According to DFT-HSE06, FeMgNd2O6 [P21/c, #14] (remark: 4f moments left out) has a maximum magnitude of the atomic-sphere moment μ(Fe) of 3.31 μ_B and a maximum magnitude of the atomic-sphere moment μ(O) of 0.12 μ_B.
According to DFT-HSE06, V2RuPaO8 [Cmmm, #65] has a maximum magnitude of the atomic-sphere moment μ(V) of 0.79 μ_B and a maximum magnitude of the atomic-sphere moment μ(Ru) of 0.64 μ_B.
At the DFT-HSE06 level, Mo8ZnO10 [I41, #80] shows a maximum magnitude of the atomic-sphere moment μ(Mo) of 1.07 μ_B.
According to DFT-HSE06, IrPtO4 [P2/m, #10] has a maximum magnitude of the atomic-sphere moment μ(Ir) of 0.45 μ_B.
At the DFT-HSE06 level, RhCoCuF6 [Pc, #7] shows a maximum magnitude of the atomic-sphere moment μ(Co) of 2.63 μ_B, a maximum magnitude of the atomic-sphere moment μ(Cu) of 0.79 μ_B and a maximum magnitude of the atomic-sphere moment μ(Rh) of 0.70 μ_B.
According to DFT-HSE06, Fe22Ca2O33 [P1, #1] has a maximum magnitude of the atomic-sphere moment μ(Fe) of 3.99 μ_B and a maximum magnitude of the atomic-sphere moment μ(O) of 0.36 μ_B.
At the DFT-HSE06 level, MnCdCaF6 [P42nm, #102] shows a maximum magnitude of the atomic-sphere moment μ(Mn) of 4.28 μ_B.
According to DFT-HSE06, Fe3F8·2H2O [P-1, #2] has a maximum magnitude of the atomic-sphere moment μ(Fe) of 4.12 μ_B and a maximum magnitude of the atomic-sphere moment μ(F) of 0.11 μ_B.
According to DFT-HSE06, Rb4Cu3Cl10 [I4/mmm] has a maximum magnitude of the atomic-sphere moment μ(Cu) of 0.70 μ_B.
At the DFT-HSE06 level, V2CrCl6 [P-1, #2] shows a maximum magnitude of the atomic-sphere moment μ(Cr) of 3.44 μ_B and a maximum magnitude of the atomic-sphere moment μ(V) of 2.48 μ_B.
According to DFT-HSE06, CuRb2F4 [Cmce, #64] has a maximum magnitude of the atomic-sphere moment μ(Cu) of 0.81 μ_B.
According to DFT-HSE06, Fr2LiCrF6 [P-3m1] has a maximum magnitude of the atomic-sphere moment μ(Cr) of 2.42 μ_B.
At the DFT-HSE06 level, In3CoNa3O8 [R-3m, #166] shows a maximum magnitude of the atomic-sphere moment μ(Co) of 1.15 μ_B.
According to DFT-HSE06, CaCuP4O12 [C2/c] has a maximum magnitude of the atomic-sphere moment μ(Cu) of 0.82 μ_B.
According to DFT-HSE06, V2MnO6 [C2/m, #12] has a maximum magnitude of the atomic-sphere moment μ(Mn) of 4.13 μ_B and a maximum magnitude of the atomic-sphere moment μ(V) of 0.11 μ_B.
According to DFT-HSE06, MoBiNa2F8 [P2/m, #10] has a maximum magnitude of the atomic-sphere moment μ(Mo) of 1.74 μ_B.